At the r²SCAN level, TiV₂W₅ [I4/mmm] shows a states at the Fermi level per eV per atom of its element (Ti 3d) of 1.00, a states at the Fermi level per eV per atom of its element (V 3d) of 0.87 and a states at the Fermi level per eV per atom of its element (W 5d) of 0.66.
At the r²SCAN level, Pd₈Zn₂Se [P4/mmm] shows a unscreened plasma energy of free electrons of 4.22 eV, a plasmonic quality −ε1/ε2 at 633 nm of 0.49, a sunlight absorbed by an opaque piece of 34 %, a daylight through a 10 nm film of 23 %, a width of hyperbolic range of 0.00 eV and a mean interband ε2 from 800 to 2500 nm of 45.
At the r²SCAN level, SrB2C2 [I4/mcm] (remark: without LO-TO splitting) shows a top optical phonon of 1248 cm⁻¹.
According to r²SCAN, KAcCr2O8 [P-3m1] has a volume of 19.4 Å³ per atom.
According to r2SCAN+rVV10 with HSE06 band edges, a Cu antisite on the Sn site (Cu(Sn)) in CuAlSnSe₄ [I-4] has a unpaired electrons (charge 0) of 3, a unpaired electrons (charge -1) of 2 and a unpaired electrons (charge -2) of 1.
According to LAK, InGa₂Sb₃As₆ [P3m1] has a calculated band gap of 0.00 eV.
According to r2SCAN + spin-orbit coupling, BaSiN2 [Cmce] has a valence spin splitting of 0.00 meV, a valence spin splitting coefficient α of 0.00 eV Å, a conduction spin splitting of 0.00 meV and a conduction spin splitting coefficient α of 0.00 eV Å.
At the GGA-PBEsol level, V₆Mo [R-3] ((0001) in-plane biaxial strain of +1.5%) shows a lowest optical phonon at the zone centre (negative if imaginary) of 159.2 cm⁻¹.